Calculated properties

- BaSbF7 (P-1): r2SCAN per-axis rms displacement of Ba atoms from equilibrium at 298 K 0.114 angstrom, per-axis rms displacement of Sb atoms from equilibrium at 298 K 0.105 angstrom, per-axis rms displacement of F atoms from equilibrium at 298 K 0.148 angstrom
- Sr₃AlSb₃ (#64), temp. 300 K: r²SCAN+rVV10 phonon frequency below which 50% of the heat is carried for a grain size of 100 nm 39 1/cm, phonon frequency below which 90% of the heat is carried for a grain size of 100 nm 93 1/cm
- Ba4SrF10 (I4/m): r2SCAN average phonon frequency of the Ba atoms 110 1/cm, average phonon frequency of the Sr atoms 136 1/cm, average phonon frequency of the F atoms 223 1/cm
- Ca₃SiO (#62), O_Si center, growth conditions most conducive to defect formation: r²SCAN with HSE06 band edges (remark: further charges may be stable) formation energy at the VBM for charge state +1 2.16 eV, formation energy at the VBM for charge state 0 2.55 eV
- pseudocubic Si3P4 (P-43m), As on Si's site, in the growth that favours it most: r²SCAN with HSE06 band edges (remark: further charges may be stable) energy of defect formation with the Fermi level at the gap centre 0.88 eV
- MnCo (#221), double counting: fixed, bands: pbesol, kelvin: 600: PBEsol+DMFT at 600 K with a fixed double counting proportion of states on the magnetic ions at the poorer edge of the DMFT band gap, defined as 0 if the gap is absent or set by a broad band 0.00 %
- rock salt PrAs: HSEsol (remark: 4f levels left out) calculated band gap 0.00 eV
- BaGaAsO (P63mc), at 600 K: r2SCAN phonon frequency below which 50% of the heat is carried 55 1/cm, phonon frequency below which 90% of the heat is carried 129 1/cm